DFT results

compound	space group	case	theory	result
Pd₃Al	Pm3̄m	-	LDA	near-Fermi-level density of states (DOS, window half-width ≈ 0.4 eV) 0.733 states/eV per atom
BaCo₆As₄	I4/mmm	Ga replacing As (4-fold site), 1 out of 16	r2SCAN+SOC	near-Fermi-level density of states (DOS, window half-width ≈ 0.4 eV) 0.652 states/eV per atom
L12 TiRh₃	-	Sc replacing Ti, 1 out of 8	AM05	near-Fermi-level density of states (DOS, window half-width ≈ 0.4 eV) 0.929 states/eV per atom
Mo₄AsP₇	P1	-	HSE06	near-Fermi-level density of states (DOS, window half-width ≈ 0.4 eV) 0.120 states/eV per atom
La₈P₃NTe₄	R3̄m	neutral P-on-Te antisite defect (site 2 of 2), 32 atoms/cell	PBEsol	near-Fermi-level density of states (DOS, window half-width ≈ 0.4 eV) 0.387 states/eV per atom
TiPd₇Cu₄	P3̄m1	-	r2SCAN+SOC	near-Fermi-level density of states (DOS, window half-width ≈ 0.4 eV) 0.589 states/eV per atom
Ti₂Ir₆B	Fm3̄m	Nb replacing Ti, 1 out of 8	r2SCAN	near-Fermi-level density of states (DOS, window half-width ≈ 0.4 eV) 0.394 states/eV per atom
Pb₆S₅	C2/m	+2% (001) biaxial strain	PBEsol	near-Fermi-level density of states (DOS, window half-width ≈ 0.4 eV) 0.206 states/eV per atom; energy difference ΔE with respect to the unstrained lattice 2.716 meV/atom; half-trace of the in-plane stress tensor (compression negative) 0.807 GPa